DFT-r2SCAN gives Ba2CuIO6 in I4/mmm a states at Fermi level with spin-orbit coupling of 0.12 per eV per atom.

r2SCAN+rVV10 predicts that Cs2OsP2 in Ibam has a states at Fermi level with spin-orbit coupling of 0.59 per eV per atom.

DFT-r2SCAN predicts that WZn7 in Fm-3m has a states at Fermi level with spin-orbit coupling of 0.24 per eV per atom and a cohesive energy with spin-orbit coupling of 2.17 eV/atom.

r2SCAN+rVV10 gives CsFeUSe3 in Cmcm a states at Fermi level with spin-orbit coupling of 0.34 per eV per atom.

DFT-r2SCAN gives ordered BaSn0.5Ge1.5 in Fmmm a states at Fermi level with spin-orbit coupling of 0.43 per eV per atom.

DFT-r2SCAN gives CaIr3Ge2 in P6/mmm a states at Fermi level with spin-orbit coupling of 0.40 per eV per atom.

DFT-r2SCAN predicts that In2Ga3Sn in C2/c has a states at Fermi level with spin-orbit coupling of 0.40 per eV per atom.

DFT-r2SCAN predicts that Co2TaGa in P63/mmc has a states at Fermi level with spin-orbit coupling of 0.28 per eV per atom.